a-Fe-Co-Nb (29 at.% Co and 11 at.% Nb, balance Fe)
functional: DFT-r2SCAN
remark: a learned potential made the glass; some cells are partly ordered; this method failed its lab check
κph at 300 K: 0.93 W/(m K)

orthorhombic CuMn₃Rh₄ (Pmmm)
functional: DFT-r2SCAN
Bader volume averaged over Mn sites: 10.2 Å3
Bader volume averaged over Rh sites: 16.8 Å3
Bader volume averaged over Cu sites: 10.9 Å3

PtCu5Au2 (I4/mmm)
functional: DFT-r2SCAN
formation energy from the elements: -0.1 eV atom⁻¹

orthorhombic Fe₂Ir (Cmcm)
functional: DFT-r2SCAN
local magnetic moment on Ir: 0.94 μ_B

tetragonal CuMg₂Ni₂Sc₅ (P4/mbm)
functional: DFT-r2SCAN
principal EFG component Vzz at the Mg site: -0.36 ×10²¹ V/m²
asymmetry parameter of the electric field gradient at Mg: 0.73
Mg quadrupolar coupling constant CQ (absolute value): 1.74 MHz
highest Mg NQR frequency: 0.481 MHz
principal EFG component Vzz at the Ni site: 4.82 ×10²¹ V/m²
asymmetry parameter of the electric field gradient at Ni: 0.97

triclinic Al₄Ga₇Zn (P1̄)
functional: DFT-r2SCAN
free-carrier plasma energy without interband screening: 10.83 eV
minimum unscreened plasma energy over polarizations: 10.25 eV
lowest plasmon energy ħω_pl: 14.39 eV
−ε1/ε2 at 633 nm: 3.3
αs (opaque sample): 7 %
T_vis of a 10 nm film: 8 %

LiBa3Ru2O9 (Cmcm), (010) surface, ending in Ba over half a plane of Li2O2 and 4 O
functional: DFT-r2SCAN
WF: 3.8 eV

rhombohedral Ga₁₂Pt₆Sr (R3̄m)
functional: DFT-r2SCAN
absorption cross section per particle volume (C_abs/V) for a small sphere immersed in water, 400 to 700 nm: 11 μm²/μm³
absorption cross section per particle volume (C_abs/V) for a small sphere immersed in water, 700 to 1350 nm: 3.3 μm²/μm³